r2SCAN meta-GGA predicts that CsLa(SO<sub>4</sub>)<sub>2</sub> (cesium lanthanum sulfate) [P-3] has a theoretical least direct gap of 5.36 eV.